DFT results

Crystal  Symmetry  Method  Remark  Result
LaKF4  P4/mmm, tetragonal  r2SCAN  -  unit cell volume 102.3 Å³; number of atoms in the cell 6; volume per atom 17.05 Å³
Fe9Al2Pt  P-3m1  PBEsol  -  unit cell volume 141.3 Å³; number of atoms in the cell 12
Cd2ZnSSe2  Cmc2_1, orthorhombic  Stillinger-Weber (force field)  -  unit cell volume (Z = 4) 598.7 Å³
V5Pd  C2/m  SevenNet-0 (machine-learned potential)  -  unit cell volume (12 atoms) 166.5 Å³
Ca2La2InSnGe4  P2/m, monoclinic  BEEF-vdW  -  unit cell volume 262.1 Å³; number of formula units Z 1
LiNbN2  P2_1/m, monoclinic  r2SCANh  -  unit cell volume 83.60 Å³; number of formula units Z 2; volume per atom 10.45 Å³
orthorhombic lanthanum tantalate  -  MACE-MPA-0 (machine-learned potential)  -  unit cell volume (24 atoms) 337.7 Å³; volume per atom 14.07 Å³
Mg4IrCu  I422  PET-OMat-S (machine-learned potential)  -  unit cell volume 219.9 Å³; number of atoms in the cell 12
MgCd2Cl6  C2/m  r2SCAN+rVV10  -  unit cell volume 430.6 Å³; number of atoms in the cell 18; volume per atom 23.92 Å³
VRu2NbO8  Pm, monoclinic  PET-OMat-S (machine-learned potential)  -  unit cell volume 133.1 Å³; number of atoms in the cell 12; volume per atom 11.09 Å³
CoNiCuAl  F-43m, cubic  r2SCAN  not the ground state; doubtful  unit cell volume (Z = 4) 186.8 Å³; volume per atom 11.67 Å³
La2CuInS5  Cmc2_1, orthorhombic  r2SCAN+rVV10  -  unit cell volume (36 atoms) 765.7 Å³
CuNb3F18  R-3, rhombohedral  r2SCAN+rVV10  -  unit cell volume (hexagonal axes, Z = 6) 1700 Å³; volume per atom 12.88 Å³
YSGG garnet  -  r2SCAN  -  unit cell volume (Z = 8) 1946 Å³
Hf2Ni  I4/mcm  MACE-MPA-0 (machine-learned potential)  -  unit cell volume 216.1 Å³; number of atoms in the cell 12
NaAgAl3Si  P4/nmm, tetragonal  r2SCAN  -  unit cell volume (Z = 4) 470.2 Å³; volume per atom 19.59 Å³
HfNb8Mo7O32  Fmm2, orthorhombic  r2SCAN+U  -  unit cell volume (Z = 4) 2306 Å³
ZrNb3Se8  R-3m, rhombohedral  r2SCAN+rVV10  -  unit cell volume (hexagonal axes, Z = 3) 847.2 Å³; volume per atom 23.53 Å³
sodium (Na)  Im-3m, cubic  r2SCAN  -  unit cell volume 75.34 Å³; number of atoms in the cell 2
BaTlO6I  P312, trigonal  PBEsol  -  unit cell volume (9 atoms) 149.4 Å³
GaAlN2  Pna2_1, orthorhombic  r2SCAN  -  unit cell volume 174.1 Å³; number of formula units Z 4
Pb3PtS7Te  R3m, rhombohedral  rev-vdW-DF2  -  unit cell volume (hexagonal axes, Z = 3) 965.0 Å³
Sr2Hf2Pb2Bi  Cc, monoclinic  PBE  -  unit cell volume 861.5 Å³; number of formula units Z 4
Y2SeTe2  Amm2, orthorhombic  r2SCAN  -  unit cell volume 358.2 Å³; number of atoms in the cell 10